{"compound": "Au3LaSr", "space_group": "Cmcm", "method": "r2SCAN", "volume of the conventional unit cell [Å³]": 537.1, "number of atoms in the cell": 20}
{"compound": "Hf3C2", "space_group": "P63/mmc", "method": "PBEsol", "unit-cell volume (Z = 2) [Å³]": 149.4, "volume per atom [Å³]": 14.94}
{"compound": "SnRuPb2O6", "space_group": "P4/mmm", "method": "SevenNet-0 (machine-learned potential)", "unit-cell volume [Å³]": 134.6, "number of atoms in the cell": 10}
{"compound": "MoO5P", "space_group": "Cc", "method": "r2SCAN+U", "volume of the unit cell [Å³]": 346.6, "number of formula units Z": 4, "volume per atom [Å³]": 12.38}
{"compound": "HgI3", "space_group": "C2", "method": "PET-OMat-S (machine-learned potential)", "remark": "doubtful: it relaxed to a cell whose proportions differ from the given one's by over 8%", "cell volume V (16 atoms) [Å³]": 851.3, "volume per atom [Å³]": 53.20}
{"compound": "PdSrSb", "space_group": "P-6m2", "method": "PBEsol", "unit-cell volume [Å³]": 78.50, "number of formula units Z": 1}
{"compound": "AlNi4", "space_group": "I4/m", "method": "r2SCAN", "cell volume (Z = 2) [Å³]": 109.2, "volume per atom [Å³]": 10.92}
{"compound": "In2ZnSiO6", "space_group": "P-6m2", "method": "PBEsol+D3(BJ)", "volume of the unit cell (10 atoms) [Å³]": 113.9}
{"compound": "Ti2NbVPt12", "space_group": "I4/mmm", "method": "MACE-MPA-0 (machine-learned potential)", "cell volume (Z = 2) [Å³]": 494.6, "volume per atom [Å³]": 15.46}
{"compound": "Hf2Ba3O7", "space_group": "I4/mmm", "method": "r2SCAN+rVV10", "volume of the unit cell (24 atoms) [Å³]": 376.1}
{"compound": "Ti2V2C3", "space_group": "C2/m", "method": "GFN1-xTB (tight binding)", "cell volume (Z = 2) [Å³]": 140.2}
{"compound": "GaYN2", "space_group": "R-3m", "method": "SevenNet-0 (machine-learned potential)", "unit cell volume (hexagonal axes, Z = 3) [Å³]": 146.9}